{"compound": "LiAu5", "space_group": "No. 65", "method": "DFT (r2SCAN)", "ρλ along the worst axis [×10⁻¹⁶ Ω m²]": 12.9}
{"compound": "La2Al2I", "space_group": "No. 194", "method": "r²SCAN+rVV10", "ρλ along the worst axis [×10⁻¹⁶ Ω m²]": 137}
{"compound": "YPdBC", "space_group": "P4/nmm", "method": "DFT (r2SCAN)", "ρλ along the worst axis [×10⁻¹⁶ Ω m²]": 22.2}
{"compound": "MnPd2", "space_group": "No. 62", "method": "DFT (r2SCAN)", "ρλ along the worst axis [×10⁻¹⁶ Ω m²]": 33.8}
{"compound": "Sc3ZrCu2", "space_group": "No. 123", "method": "DFT (r2SCAN)", "ρλ along the worst axis [×10⁻¹⁶ Ω m²]": 21.2}
{"compound": "BaAuGa2Ge", "space_group": "No. 107", "method": "DFT (r2SCAN)", "ρλ along the worst axis [×10⁻¹⁶ Ω m²]": 38.3}
{"compound": "Sc5Ir2Au2", "space_group": "No. 64", "method": "DFT (r2SCAN)", "ρλ along the worst axis [×10⁻¹⁶ Ω m²]": 38.0}
{"compound": "Mn2Pd5Si", "space_group": "No. 55", "method": "DFT (r2SCAN)", "ρλ along the worst axis [×10⁻¹⁶ Ω m²]": 35.4}
{"compound": "MoPd6Cu", "space_group": "No. 123", "method": "DFT (r2SCAN)", "ρλ along the worst axis [×10⁻¹⁶ Ω m²]": 29.3}
{"compound": "BaFe2Ga9", "space_group": "P6/mmm", "method": "DFT (r2SCAN)", "ρλ along the worst axis [×10⁻¹⁶ Ω m²]": 72.0}
{"compound": "YMgZn", "space_group": "No. 62", "method": "DFT (r2SCAN)", "ρλ along the worst axis [×10⁻¹⁶ Ω m²]": 21.0}
{"compound": "Ti2Ir3Zn2", "space_group": "No. 12", "method": "DFT (r2SCAN)", "ρλ along the worst axis [×10⁻¹⁶ Ω m²]": 21.1}
{"compound": "AuAsSe", "space_group": "No. 1", "method": "DFT (r2SCAN)", "ρλ along the worst axis [×10⁻¹⁶ Ω m²]": 176}
{"compound": "D023-vanadium trialuminide", "space_group": "No. 139", "method": "DFT (r2SCAN)", "ρλ along the worst axis [×10⁻¹⁶ Ω m²]": 27.3}
{"compound": "Sr3PdSn3Bi2", "space_group": "P-62m", "method": "r²SCAN+rVV10", "ρλ along the worst axis [×10⁻¹⁶ Ω m²]": 25.0}
{"compound": "Sc3AlGe2", "space_group": "No. 71", "method": "DFT (r2SCAN)", "ρλ along the worst axis [×10⁻¹⁶ Ω m²]": 37.4}
{"compound": "Hf3RhC", "space_group": "Cmcm", "method": "DFT (r2SCAN)", "ρλ along the worst axis [×10⁻¹⁶ Ω m²]": 25.5}
{"compound": "HfRu4Zn2Ge", "space_group": "No. 123", "method": "DFT (r2SCAN)", "ρλ along the worst axis [×10⁻¹⁶ Ω m²]": 11.2, "current spin polarization [%]": 2}
{"compound": "MnSnTe2", "space_group": "No. 166", "method": "r²SCAN+rVV10", "ρλ along the worst axis [×10⁻¹⁶ Ω m²]": 373}
{"compound": "CaHfCu2", "space_group": "No. 123", "method": "DFT (r2SCAN)", "ρλ along the worst axis [×10⁻¹⁶ Ω m²]": 34.4}
{"compound": "La2Rh3Al9", "space_group": "No. 15", "method": "DFT (r2SCAN)", "ρλ along the worst axis [×10⁻¹⁶ Ω m²]": 37.6}
{"compound": "Bi5Al2O12", "space_group": "No. 12", "method": "DFT (r2SCAN)", "ρλ along the worst axis [×10⁻¹⁶ Ω m²]": 155, "current spin polarization [%]": -94}
{"compound": "BaYAl", "space_group": "No. 63", "method": "r²SCAN+rVV10", "ρλ along the worst axis [×10⁻¹⁶ Ω m²]": 91.3}
{"compound": "Ti3NbIn2C2", "space_group": "No. 156", "method": "DFT (r2SCAN)", "ρλ along the worst axis [×10⁻¹⁶ Ω m²]": 101}
{"compound": "Sc3Ni4Ge4", "space_group": "No. 71", "method": "DFT (r2SCAN)", "ρλ along the worst axis [×10⁻¹⁶ Ω m²]": 62.7}
{"compound": "HfIr2Pt", "space_group": "No. 123", "method": "DFT (r2SCAN)", "ρλ along the worst axis [×10⁻¹⁶ Ω m²]": 13.5}
{"compound": "Ti3CS3", "space_group": "P21/m", "method": "DFT (r2SCAN)", "ρλ along the worst axis [×10⁻¹⁶ Ω m²]": 193}
{"compound": "Sr3Au7Ge4", "space_group": "Imm2", "method": "DFT (r2SCAN)", "ρλ along the worst axis [×10⁻¹⁶ Ω m²]": 36.6}
{"compound": "Hf2PdAl", "space_group": "No. 129", "method": "DFT (r2SCAN)", "ρλ along the worst axis [×10⁻¹⁶ Ω m²]": 31.7}
{"compound": "Y3RhPt2GaSn2", "space_group": "No. 38", "method": "DFT (r2SCAN)", "ρλ along the worst axis [×10⁻¹⁶ Ω m²]": 29.5}
{"compound": "Ag6Zn2Ga", "space_group": "No. 15", "method": "DFT (r2SCAN)", "ρλ along the worst axis [×10⁻¹⁶ Ω m²]": 13.0}
{"compound": "platinum sesquisulfide", "space_group": "No. 166", "method": "r²SCAN+rVV10", "ρλ along the worst axis [×10⁻¹⁶ Ω m²]": 500}